crystal	symmetry	case	method	remark	result
chalcopyrite AgInSe2	I-42d	interstitial In	HSE06	further charges may be stable	transition level above valence band (+1/0) 0.92 eV; transition level below conduction band (+1/0) 0.01 eV
Cd₄TeSeS₂	I4̄2m	Fe substituting for Cd	r2SCAN+rVV10 with HSE06 band edges	-	transition level above valence band (+1/0) 0.75 eV; transition level below conduction band (+1/0) 0.84 eV
2H-MoS₂	-	S-site vacancy paired with O substituting for S	r2SCAN	-	transition level above valence band (0/-1) 0.63 eV
Rb2CuTaSe4	Fddd	Se vacancy	r2SCAN+rVV10 with HSE06 band edges	further charges may be stable	transition level above valence band (+1/0) 0.97 eV; transition level below conduction band (+1/0) 1.94 eV
SrCuScS₃	Cmcm	Cu-site vacancy	HSE06	-	transition level above valence band (0/-1) 0.03 eV; transition level below conduction band (0/-1) 1.86 eV
ScSiSe₃	R3̄	Sc-site vacancy	r2SCAN+rVV10 with HSE06 band edges	-	transition level above valence band (-2/-3) 1.13 eV; transition level below conduction band (-2/-3) 0.90 eV
K4BeP2	R-3m	C on P's site	HSE06	-	transition level above valence band (+1/0) 0.64 eV; transition level below conduction band (+1/0) 1.24 eV; transition level above valence band (0/-1) 1.74 eV; transition level below conduction band (0/-1) 0.15 eV
Na₁₄Mg₂Te₉	P3̄	Ca substituting for Na, Wyckoff site 6g, x = 0.02, y = 0.35, z = 0.09	HSE06	-	transition level above valence band (+1/0) 2.95 eV; transition level below conduction band (+1/0) 0.08 eV
Cd₃(AsO₄)₂	P2₁/c	Si substituting for As, 4e site (0.08, 0.64, 0.89)	r2SCAN with HSE06 band edges	further charges may be stable	transition level above valence band (0/-1) 1.64 eV; transition level below conduction band (0/-1) 1.86 eV
BaMgTe₂O₇	Ama2	F substituting for O, crystallographic site 8c, frac. coords. [0.01, 0.34, 0.81]	HSE06	-	transition level above valence band (+1/-1) 2.56 eV; transition level below conduction band (+1/-1) 1.25 eV
Na₄CdU₃N₈	R3̄m	Cd-site vacancy	r2SCAN with HSE06 band edges	further charges may be stable	transition level above valence band (+3/+2) 0.54 eV; transition level below conduction band (+3/+2) 1.74 eV; transition level above valence band (+2/-2) 0.57 eV; transition level below conduction band (+2/-2) 1.70 eV
N₄₀O₂₀Si₄₀ glass	-	F substituting for O, ⟨…⟩ over sites	HSE06	this method failed its lab check in oxides; a learned potential made the glass; the carrier often lies away from the defect	transition level above valence band (0/-1) 2.64 eV; transition level below conduction band (0/-1) 2.04 eV; transition level above valence band (+1/-1) 2.84 eV; transition level below conduction band (+1/-1) 1.84 eV
Lu₅GaS₉	P1̄	Ga-on-S antisite defect, crystallographic site 2i, (x, y, z) = (0.35, 0.68, 0.28)	HSE06	-	transition level above valence band (+3/+2) 1.07 eV; transition level below conduction band (+3/+2) 1.68 eV; transition level above valence band (+2/+1) 1.34 eV; transition level below conduction band (+2/+1) 1.42 eV
1T-PtS₂	P3̄m1	As substituting for S	r2SCAN+rVV10 with HSE06 band edges	-	transition level above valence band (0/-1) 0.24 eV; transition level below conduction band (0/-1) 0.98 eV
Ba₄TiSb₄	P4₂/nmc	Sb self-interstitial	HSE06	further charges may be stable	transition level above valence band (+3/+1) 0.07 eV; transition level below conduction band (+3/+1) 1.01 eV; transition level above valence band (+1/0) 0.57 eV; transition level below conduction band (+1/0) 0.52 eV; transition level above valence band (0/-1) 0.89 eV; transition level below conduction band (0/-1) 0.19 eV
MgGeN₂	Cm	Ce substituting for Mg, Wyckoff position 2a (0.25, 0, 0.75)	r2SCAN with HSE06 band edges	further charges may be stable	transition level above valence band (+2/+1) 1.18 eV; transition level below conduction band (+2/+1) 1.58 eV
AgGaP₂Se₆	P3̄1c	As substituting for Se	r2SCAN+rVV10 with HSE06 band edges	-	transition level above valence band (0/-1) 0.84 eV; transition level below conduction band (0/-1) 0.52 eV
wurtzite GaN	P63mc	Be on Ga's site next to Mn on Ga's site	HSE06	-	transition level above valence band (+1/0) 0.95 eV; transition level below conduction band (+1/0) 2.25 eV; transition level above valence band (0/-1) 1.33 eV; transition level below conduction band (0/-1) 1.86 eV; transition level above valence band (-1/-2) 2.14 eV; transition level below conduction band (-1/-2) 1.06 eV
polar orthorhombic HfO₂	Pca2₁	Al substituting for Hf	DD-RSH-CAM	further charges may be stable	transition level above valence band (+1/-1) 2.03 eV; transition level below conduction band (+1/-1) 5.15 eV
tetradymite-type Sb2Te2Se	R-3m	F on Se's site	HSE06	further charges may be stable	transition level above valence band (+1/0) 0.35 eV; transition level below conduction band (+1/0) 0.00 eV
Mg₂In₂Se₅	P3̄m1	Se-site vacancy, Wyckoff position 1a (0, 0, 0)	r2SCAN+rVV10 with HSE06 band edges	further charges may be stable	transition level above valence band (+2/+1) 1.39 eV; transition level below conduction band (+2/+1) 0.06 eV; transition level above valence band (+1/0) 1.43 eV; transition level below conduction band (+1/0) 0.01 eV
double perovskite Sr₂YTaO₆	-	W substituting for Ta	HSE06	-	transition level above valence band (+1/0) 3.91 eV; transition level below conduction band (+1/0) 1.56 eV; transition level above valence band (0/-1) 4.49 eV; transition level below conduction band (0/-1) 0.98 eV; transition level above valence band (-1/-2) 5.17 eV; transition level below conduction band (-1/-2) 0.31 eV
distorted-rutile NbO₂	I4₁/a	F substituting for O, Wyckoff position 16f (0.12, 0.02, 0.75)	HSE06	The perfect crystal gains by a distortion that a defect or a carrier set off in another calculation, so it is probably unstable at 0 K, and these numbers are for the undistorted form	transition level above valence band (+1/0) 1.10 eV; transition level below conduction band (+1/0) 0.39 eV
CaZrV2O8	I-4m2	Ca vacancy	HSE06	-	transition level above valence band (+4/+3) 1.20 eV; transition level below conduction band (+4/+3) 2.78 eV; transition level above valence band (0/-2) 1.67 eV; transition level below conduction band (0/-2) 2.31 eV
chalcopyrite CdSiSb₂	-	Li substituting for Cd	HSE06	-	transition level above valence band (0/-1) 0.01 eV; transition level below conduction band (0/-1) 0.93 eV
amorphous Si4O5N2	-	Os on Si's site, mean over sites	HSE06	this method failed its lab check in oxides; a learned potential made the glass; HSE06 spreads holes too much in silica; often metastable	transition level above valence band (+2/+1) -0.15 eV; transition level below conduction band (+2/+1) 5.61 eV
orthorhombic ZnGeN2	Pna21	N on Zn's site	HSE06	-	transition level above valence band (+3/+2) 0.42 eV; transition level below conduction band (+3/+2) 2.84 eV; transition level above valence band (+2/+1) 0.68 eV; transition level below conduction band (+2/+1) 2.57 eV
KGeH₃	P2₁/m	As substituting for Ge	r2SCAN with HSE06 band edges	-	transition level above valence band (+1/-1) 1.94 eV; transition level below conduction band (+1/-1) 1.17 eV
CaCN2	R-3m	Na on Ca's site	r2SCAN with HSE06 band edges	further charges may be stable	transition level above valence band (0/-1) 0.85 eV; transition level below conduction band (0/-1) 3.96 eV
CaCl2-type PtO₂	-	Sm substituting for Pt	r2SCAN with HSE06 band edges	4f levels left out	transition level above valence band (0/-1) 0.10 eV; transition level below conduction band (0/-1) 1.94 eV
Sr₃Si₂As₄	C2/c	Sn substituting for As, Wyckoff position 8f (0.25, 0.2, 0.28)	r2SCAN+rVV10 with HSE06 band edges	-	transition level above valence band (+1/0) 0.12 eV; transition level below conduction band (+1/0) 1.38 eV; transition level above valence band (0/-1) 0.91 eV; transition level below conduction band (0/-1) 0.59 eV
RbAgSe₄	P2₁2₁2₁	I substituting for Se, Wyckoff position 4a (0.19, 0.86, 0.1)	r2SCAN+rVV10 with HSE06 band edges	-	transition level above valence band (+1/0) 0.82 eV; transition level below conduction band (+1/0) 1.13 eV; transition level above valence band (0/-1) 1.02 eV; transition level below conduction band (0/-1) 0.93 eV